Computed values

Q: What does GGA-PBEsol give for Fe4GaAl3 (Pmmm, orthorhombic)?
A: The density of states within about 0.4 eV of the Fermi level is 1.101 states/eV per atom, the spin polarisation near the Fermi level is -57.51 % and the largest spin moment on one atom is 0.984 μB.

Task: estimate the r²SCAN result for NaGaO2 (R-3m).
Answer: electron mass (in the ab plane) 0.31 m_e and electron mass (along c) 0.40 m_e

Task: estimate the r²SCAN result for CeIrSi2 (Cmcm, orthorhombic).
Answer: states at the Fermi level per eV per atom of its element (Ce 5d) 0.53, states at the Fermi level per eV per atom of its element (Ce 4f) 2.07, states at the Fermi level per eV per atom of its element (Ir 5d) 0.29 and states at the Fermi level per eV per atom of its element (Si 3p) 0.24

Q: What does r2SCAN+rVV10 give for AgPuBr5 (C2/c, monoclinic)?
A: The site moments (Pu) is 4.09 μB.

Task: estimate the GGA-PBEsol result for La5YSc2O12 (P1, triclinic).
Answer: bulk modulus 134 GPa

Q: What does r2SCAN+rVV10 give for EuYbI4 (P2/m, monoclinic)?
A: The layer electron affinity is 3.03 eV, the layer net moment is 7 μB per formula unit, the layer thickness between outermost nuclei is 3.66 Å, the layer strain when freed is 0.0 %, the layer spacing in the crystal is 6.99 Å and the shortest contact between layers is 4.21 Å.

Q: What does r²SCAN give for a (001) slab of LaZn2AlGe (P4/nmm, tetragonal) (terminated by half a plane of Zn, with Ge beneath)?
A: The tensile surface stress averaged over directions is 0.2 N/m.

Q: What does r²SCAN give for MgPd9Al2 (P4/mmm, tetragonal)?
A: The reflectance (450 nm) is 61 %, the reflectance (550 nm) is 65 %, the reflectance (633 nm) is 62 % and the reflectance (650 nm) is 60 %.

Task: estimate the r²SCAN result for Zr5Fe4Ir (P4/mmm, tetragonal).
Answer: sizes of spin moments (with spin-orbit coupling, Ir) 0.20 μB and net spin moment (with spin-orbit coupling) 3.20 μB per formula unit

Task: estimate the r2SCAN+rVV10 result for Sc2PuBr6 (C2/m, monoclinic).
Answer: largest spin moment within a sphere 5.28 μB

Task: estimate the r²SCAN result for Ca2MgAg4Zn3 (P-4m2, tetragonal).
Answer: states at the Fermi level per eV per atom of its element (Ca 3d) 0.56, states at the Fermi level per eV per atom of its element (Ag 4d) 0.035 and states at the Fermi level per eV per atom of its element (Zn 3d) 0.005

Q: What does r²SCAN give for VFeIr6 (P4/mmm, tetragonal)?
A: The bulk modulus is 325 GPa.

Q: What does r2SCAN+U give for Mn9Fe4O24 (Cm)?
A: The energy above hull is 99 meV/atom and the density is 4.45 g/cm³.

Q: What does r²SCAN give for TlO2 (I4/mmm, tetragonal)?
A: The bulk modulus is 135 GPa.

Task: estimate the r²SCAN result for LaAlO3 (lanthanum aluminate) (C2/c, monoclinic).
Answer: hole mass (along c) 1.9 m_e, hole mass (normal to the bc plane) 4.0 m_e and hole mass (along b) 14 m_e

Q: What does r²SCAN give for Mg2ZnAl9 (P4/mmm, tetragonal)?
A: The wavelength (dip in reflectance) is 720 nm and the reflectance (dip in reflectance) is 77 %.